Calculated properties

Task: estimate the PBEsol+D3(BJ) result for ZnCdS₂ in P4̄m2.
Answer: unit cell volume 86.19 Å³, number of atoms in the cell 4 and volume per atom 21.55 Å³

Q: What does DFT (r2SCAN) give for In₂Ni₃Mg₂ in R3̄m?
A: The unit-cell volume (hexagonal axes, 21 atoms) is 336.8 Å³.

Task: estimate the r²SCAN+rVV10 result for Na₁₂K₁₃Cl₂₅ in C2/m.
Answer: volume of the unit cell 2640 Å³ and number of formula units Z 2

Task: estimate the DFT (r2SCAN) result for Al₂PSb in Pmc2₁.
Answer: cell volume V 197.1 Å³ and number of formula units Z 2

Task: estimate the DFT (LDA) result for GaIn₂P₃ in Cc.
Answer: volume of the unit cell (24 atoms) 550.6 Å³

Q: What does DFT-PBEsol give for Ge₅Sn₃ in Pmm2?
A: The cell volume V is 216.5 Å³ and the number of formula units Z is 1.

Q: What does AM05 give for In₂Al₂P₂AsSb in P1?
A: The conventional cell volume (8 atoms) is 204.0 Å³ and the volume per atom is 25.50 Å³.

Task: estimate the rigid-ion Morse (force field) result for Sn₂Li₂O₅ in Ccc2.
Answer: volume of the conventional unit cell 565.1 Å³, number of atoms in the cell 36 and volume per atom 15.70 Å³